Calculated properties

PBEsol+DMFT run on CoTeO (space group P4/nmm) finished: maximum long-time d-shell magnetic moment in the paramagnetic phase = 2.811 μ_B, maximum equal-time d-shell moment = 2.858 μ_B
PBEsol+DMFT run on Mg2InVO6 (space group R3) finished: maximum long-time d-shell magnetic moment in the paramagnetic phase = 0.094 μ_B, maximum equal-time d-shell moment = 1.444 μ_B
PBEsol+DMFT run on LaCrF6 (space group Fm-3m) finished: maximum long-time d-shell magnetic moment in the paramagnetic phase = 2.931 μ_B, maximum equal-time d-shell moment = 3.014 μ_B
PBEsol+DMFT run on BeMn2O3 (space group Imm2, #44), lattice fixed to that of BeZn2O3 finished: maximum long-time d-shell magnetic moment in the paramagnetic phase = 4.760 μ_B, maximum equal-time d-shell moment = 4.785 μ_B
PBEsol+DMFT run on D03 Mn3Si, Bi_Si center, with 12.5% bismuth (remark: doubtful: the result may owe much to the strain of another method's geometry) finished: maximum long-time d-shell magnetic moment in the paramagnetic phase = 2.532 μ_B, maximum equal-time d-shell moment = 2.920 μ_B
PBEsol+DMFT run on MoPt (space group Pmma, #51) finished: maximum long-time d-shell magnetic moment in the paramagnetic phase = 0.057 μ_B, maximum equal-time d-shell moment = 1.756 μ_B, mass enhancement m*/m = 1.083
PBEsol+DMFT run on YPtNiIn (space group P63mc, #186) finished: maximum long-time d-shell magnetic moment in the paramagnetic phase = 0.056 μ_B, maximum equal-time d-shell moment = 0.986 μ_B, mass enhancement m*/m = 1.135
PBEsol+DMFT run on Hf4VC5, (001) slab, ~11 Å slab cut parallel to {100} of the cubic parent structure, with B occupying the outermost C sites finished: maximum long-time d-shell magnetic moment in the paramagnetic phase = 0.101 μ_B, maximum equal-time d-shell moment = 1.744 μ_B, mass enhancement m*/m = 1.036